DFT results

Q: What does DFT (LDA) give for fluorite-type PtGa₂ in Fm3̄m ((110) in-plane biaxial strain of -3%, no out-of-plane cell relaxation)?
A: The density of states within about 0.2 eV of the Fermi energy is 0.355 states/eV per atom and the ⟨vF⟩ is 10.99 10⁵ m/s.

Q: What does DFT (PBE) give for Lu₂TaW₂Si₄ in P2₁/c?
A: The modulus of elasticity in shear is 106.6 GPa.

Q: What does Stillinger-Weber (force field) give for sphalerite (ZnS) (-2.4% strain along the [111] axis, no transverse cell relaxation)?
A: The energy difference ΔE with respect to the unstrained lattice is 4.814 meV atom⁻¹ and the axial stress under uniaxial loading (tensile positive) is -3.647 GPa.

Q: What does hybrid DFT (HSE06) give for cubic CsPbBr₃ in Pm3̄m?
A: The calculated min. direct gap is 2.13 eV.

Task: estimate the DFT (r2SCAN) result for SrTh₂N₂F₄ in I4/mmm (temperature: 300).
Answer: lattice thermal conductivity along the most conductive direction at 300 K (BTE, r2SCAN) 8.48 W/m-K, lowest directional κL at 300 K (r2SCAN) 2.63 W/m-K, lattice thermal conductivity anisotropy κ_max/κ_min at 300 K (r2SCAN) 3.2, average lattice thermal conductivity κL at 300 K without isotope scattering (Boltzmann transport equation, r2SCAN) 6.53 W/m-K, average frequency-normalised phonon broadening at 300 K at the r2SCAN level 2.8 % and r2SCAN BTE coherent share of κ_lat at 300 K 5 %

Q: What does DFT (r2SCAN) give for LiTaS₂ in P2₁/m?
A: The density is 6.49 g/cm3, the energy above the convex hull of competing phases is 90 meV atom⁻¹, the atomisation energy per atom is 5.22 eV/atom and the D(EF) is 0.20 per eV per atom.

Q: What does DFT (r2SCAN) give for CsVB₂O₆ in Cc?
A: The volume is 14.5 Å^3/atom.

Q: What does DFT (PBEsol) give for Nb6Cu4Ga3 in P212121?
A: The density is 8.86 g/cm3 and the D(EF) is 0.73 per eV per atom.